compound; symmetry; functional; result
tetragonal Sn5Mg4; I4/mmm; r2SCAN meta-GGA; "free-carrier plasma energy without interband screening 6.78 eV; minimum unscreened ħω_p over polarizations 6.11 eV; lowest plasmon frequency 12.99 eV; negative of the ratio of the real to the imaginary part of the permittivity at 633 nm 1.1; solar absorptance at zero transmittance 17 %; light transmittance τ_v of a 10 nm layer 12 %"
IrSb; P63/mmc; r2SCAN meta-GGA; "free-carrier plasma energy without interband screening 6.73 eV; minimum unscreened ħω_p over polarizations 6.49 eV; lowest plasmon frequency 21.66 eV; negative of the ratio of the real to the imaginary part of the permittivity at 633 nm 0.47; solar absorptance at zero transmittance 38 %; light transmittance τ_v of a 10 nm layer 36 %"
tetragonal Ir3ScLa2Ge4; P-4m2; r2SCAN meta-GGA; "free-carrier plasma energy without interband screening 4.12 eV; minimum unscreened ħω_p over polarizations 2.40 eV; lowest plasmon frequency 15.87 eV; negative of the ratio of the real to the imaginary part of the permittivity at 633 nm 0.04; solar absorptance at zero transmittance 45 %; light transmittance τ_v of a 10 nm layer 33 %"
Ba2Pd6AuSb; C2/m; r2SCAN meta-GGA; "free-carrier plasma energy without interband screening 2.57 eV; minimum unscreened ħω_p over polarizations 2.07 eV; solar absorptance at zero transmittance 47 %; light transmittance τ_v of a 10 nm layer 25 %; bandwidth of hyperbolic dispersion 0.00 eV; mean imaginary part of the interband dielectric function from 800 to 2500 nm 25"
trigonal Ca3Pd9B2Bi; P-3m1; r2SCAN meta-GGA; "free-carrier plasma energy without interband screening 2.08 eV; minimum unscreened ħω_p over polarizations 2.01 eV; negative of the ratio of the real to the imaginary part of the permittivity at 633 nm 0.29; solar absorptance at zero transmittance 42 %; light transmittance τ_v of a 10 nm layer 31 %; bandwidth of hyperbolic dispersion 0.00 eV"
cubic Ir2Ta4N; Fd-3m; r2SCAN meta-GGA; "free-carrier plasma energy without interband screening 2.63 eV; lowest plasmon frequency 23.25 eV; negative of the ratio of the real to the imaginary part of the permittivity at 633 nm 0.22; solar absorptance at zero transmittance 39 %; light transmittance τ_v of a 10 nm layer 25 %; mean imaginary part of the interband dielectric function from 800 to 2500 nm 56"
cubic AlIrRhHf; F-43m; r2SCAN meta-GGA; "free-carrier plasma energy without interband screening 4.51 eV; lowest plasmon frequency 19.15 eV; solar absorptance at zero transmittance 51 %; light transmittance τ_v of a 10 nm layer 31 %; mean imaginary part of the interband dielectric function from 800 to 2500 nm 19"
Pt2CrAl; P4/mmm; r2SCAN meta-GGA; "free-carrier plasma energy without interband screening 1.75 eV; lowest plasmon frequency 16.07 eV; negative of the ratio of the real to the imaginary part of the permittivity at 633 nm 0.01; solar absorptance at zero transmittance 40 %; light transmittance τ_v of a 10 nm layer 16 %; bandwidth of hyperbolic dispersion 0.00 eV"
hexagonal Y2NS; P6_3/mmc; r2SCAN meta-GGA; "free-carrier plasma energy without interband screening 3.89 eV; minimum unscreened ħω_p over polarizations 1.98 eV; lowest plasmon frequency 14.51 eV; solar absorptance at zero transmittance 60 %; bandwidth of hyperbolic dispersion 0.53 eV"
tetragonal TaCu2S4; P-42m; r²SCAN+rVV10; "free-carrier plasma energy without interband screening 1.54 eV; minimum unscreened ħω_p over polarizations 1.42 eV; lowest plasmon frequency 19.40 eV; solar absorptance at zero transmittance 79 %; light transmittance τ_v of a 10 nm layer 82 %; bandwidth of hyperbolic dispersion 0.00 eV"
cubic AlCo4Y; F-43m; r2SCAN meta-GGA; "free-carrier plasma energy without interband screening 3.28 eV; lowest plasmon frequency 15.38 eV; negative of the ratio of the real to the imaginary part of the permittivity at 633 nm 0.18; solar absorptance at zero transmittance 38 %; light transmittance τ_v of a 10 nm layer 22 %; mean imaginary part of the interband dielectric function from 800 to 2500 nm 48"
Sc3Ni4Ga2; C2/m; r2SCAN meta-GGA; "free-carrier plasma energy without interband screening 3.61 eV; minimum unscreened ħω_p over polarizations 2.59 eV; lowest plasmon frequency 13.97 eV; solar absorptance at zero transmittance 41 %; light transmittance τ_v of a 10 nm layer 26 %; bandwidth of hyperbolic dispersion 0.00 eV"
orthorhombic In2Au3Ag3; Pmmm; r2SCAN meta-GGA; "free-carrier plasma energy without interband screening 7.85 eV; minimum unscreened ħω_p over polarizations 7.69 eV; negative of the ratio of the real to the imaginary part of the permittivity at 633 nm 1.7; solar absorptance at zero transmittance 18 %; light transmittance τ_v of a 10 nm layer 31 %; bandwidth of hyperbolic dispersion 0.00 eV"
monoclinic SiBiP; Pc; r²SCAN+rVV10; "free-carrier plasma energy without interband screening 5.10 eV; minimum unscreened ħω_p over polarizations 0.35 eV; lowest plasmon frequency 1.82 eV; above-plasmon transparency window width 0.00 eV; solar absorptance at zero transmittance 51 %; light transmittance τ_v of a 10 nm layer 46 %"
cubic PdMg3Sr; Pm-3m; r2SCAN meta-GGA; "free-carrier plasma energy without interband screening 4.43 eV; lowest plasmon frequency 9.75 eV; negative of the ratio of the real to the imaginary part of the permittivity at 633 nm 0.12; solar absorptance at zero transmittance 42 %; light transmittance τ_v of a 10 nm layer 33 %; mean imaginary part of the interband dielectric function from 800 to 2500 nm 12"
monoclinic Ir2PtTe6; C2/m; r²SCAN+rVV10; "free-carrier plasma energy without interband screening 2.91 eV; minimum unscreened ħω_p over polarizations 2.12 eV; lowest plasmon frequency 19.13 eV; solar absorptance at zero transmittance 50 %; light transmittance τ_v of a 10 nm layer 21 %; bandwidth of hyperbolic dispersion 0.00 eV"
rhombohedral SnY2C; R-3m; r2SCAN meta-GGA; "free-carrier plasma energy without interband screening 4.34 eV; minimum unscreened ħω_p over polarizations 1.45 eV; lowest plasmon frequency 13.09 eV; onset of interband transitions 0.71 eV; solar absorptance at zero transmittance 50 %"
tetragonal Ir5Rh4Ni; P4/mmm; r2SCAN meta-GGA; "free-carrier plasma energy without interband screening 8.33 eV; minimum unscreened ħω_p over polarizations 7.44 eV; negative of the ratio of the real to the imaginary part of the permittivity at 633 nm 0.83; solar absorptance at zero transmittance 19 %; light transmittance τ_v of a 10 nm layer 9 %; bandwidth of hyperbolic dispersion 0.00 eV"
Sc2Rh3In2; R-3m; r2SCAN meta-GGA; "free-carrier plasma energy without interband screening 4.25 eV; minimum unscreened ħω_p over polarizations 4.15 eV; lowest plasmon frequency 12.39 eV; solar absorptance at zero transmittance 45 %; light transmittance τ_v of a 10 nm layer 29 %; bandwidth of hyperbolic dispersion 0.00 eV"
tetragonal ordered SrGa0.5Al3.5; P-4m2; r2SCAN meta-GGA; "free-carrier plasma energy without interband screening 4.25 eV; minimum unscreened ħω_p over polarizations 2.10 eV; lowest plasmon frequency 12.84 eV; solar absorptance at zero transmittance 39 %; light transmittance τ_v of a 10 nm layer 13 %; bandwidth of hyperbolic dispersion 0.33 eV"
YRhB4; I4/mmm; r2SCAN meta-GGA; "free-carrier plasma energy without interband screening 2.73 eV; minimum unscreened ħω_p over polarizations 1.95 eV; lowest plasmon frequency 18.68 eV; solar absorptance at zero transmittance 51 %; light transmittance τ_v of a 10 nm layer 26 %; bandwidth of hyperbolic dispersion 0.00 eV"
Zr5Al3P; P63/mcm; r2SCAN meta-GGA; "free-carrier plasma energy without interband screening 2.64 eV; minimum unscreened ħω_p over polarizations 2.06 eV; lowest plasmon frequency 16.68 eV; negative of the ratio of the real to the imaginary part of the permittivity at 633 nm 0.00; solar absorptance at zero transmittance 45 %; light transmittance τ_v of a 10 nm layer 26 %"
TiVMo4; P4/mmm; r2SCAN meta-GGA; "free-carrier plasma energy without interband screening 6.51 eV; minimum unscreened ħω_p over polarizations 5.29 eV; lowest plasmon frequency 11.16 eV; negative of the ratio of the real to the imaginary part of the permittivity at 633 nm 0.03; solar absorptance at zero transmittance 34 %; light transmittance τ_v of a 10 nm layer 14 %"
Y5CuAl4; P4/mmm; r2SCAN meta-GGA; "free-carrier plasma energy without interband screening 3.00 eV; minimum unscreened ħω_p over polarizations 2.28 eV; lowest plasmon frequency 13.33 eV; solar absorptance at zero transmittance 43 %; light transmittance τ_v of a 10 nm layer 19 %; bandwidth of hyperbolic dispersion 0.00 eV"
YPdZn; Cmcm; r2SCAN meta-GGA; "free-carrier plasma energy without interband screening 4.81 eV; minimum unscreened ħω_p over polarizations 4.08 eV; lowest plasmon frequency 11.43 eV; negative of the ratio of the real to the imaginary part of the permittivity at 633 nm 0.73; solar absorptance at zero transmittance 36 %; light transmittance τ_v of a 10 nm layer 38 %"
tetragonal Nb5Ge3; I4/mcm; r2SCAN meta-GGA; "free-carrier plasma energy without interband screening 2.86 eV; lowest plasmon frequency 20.60 eV; solar absorptance at zero transmittance 43 %; light transmittance τ_v of a 10 nm layer 20 %; bandwidth of hyperbolic dispersion 0.00 eV; mean imaginary part of the interband dielectric function from 800 to 2500 nm 42"
rhombohedral Y8As3Se5; R-3m; r2SCAN meta-GGA; "free-carrier plasma energy without interband screening 4.27 eV; minimum unscreened ħω_p over polarizations 4.07 eV; lowest plasmon frequency 1.93 eV; above-plasmon transparency window width 0.00 eV; solar absorptance at zero transmittance 47 %; light transmittance τ_v of a 10 nm layer 83 %"
LaMg2Pd4Zn; R-3m; r2SCAN meta-GGA; "free-carrier plasma energy without interband screening 4.52 eV; minimum unscreened ħω_p over polarizations 4.47 eV; lowest plasmon frequency 11.21 eV; negative of the ratio of the real to the imaginary part of the permittivity at 633 nm 1.1; solar absorptance at zero transmittance 31 %; light transmittance τ_v of a 10 nm layer 39 %"
hexagonal ordered Ba0.5Ca0.5Pd4B; P6/mmm; r2SCAN meta-GGA; "free-carrier plasma energy without interband screening 3.36 eV; minimum unscreened ħω_p over polarizations 3.03 eV; lowest plasmon frequency 8.39 eV; solar absorptance at zero transmittance 44 %; light transmittance τ_v of a 10 nm layer 26 %; bandwidth of hyperbolic dispersion 0.00 eV"
tetragonal Ga2MoTi5; P-4m2; r2SCAN meta-GGA; "free-carrier plasma energy without interband screening 3.24 eV; minimum unscreened ħω_p over polarizations 2.94 eV; lowest plasmon frequency 17.75 eV; negative of the ratio of the real to the imaginary part of the permittivity at 633 nm 0.16; solar absorptance at zero transmittance 38 %; light transmittance τ_v of a 10 nm layer 20 %"
orthorhombic BiSnBa2Sb; Pmmn; r²SCAN+rVV10; "free-carrier plasma energy without interband screening 2.92 eV; minimum unscreened ħω_p over polarizations 1.58 eV; lowest plasmon frequency 10.36 eV; solar absorptance at zero transmittance 54 %; light transmittance τ_v of a 10 nm layer 34 %; bandwidth of hyperbolic dispersion 0.00 eV"
Mg54Ag17; Immm; r2SCAN meta-GGA; "free-carrier plasma energy without interband screening 3.36 eV; minimum unscreened ħω_p over polarizations 3.19 eV; lowest plasmon frequency 9.79 eV; negative of the ratio of the real to the imaginary part of the permittivity at 633 nm 1.5; solar absorptance at zero transmittance 18 %; light transmittance τ_v of a 10 nm layer 20 %"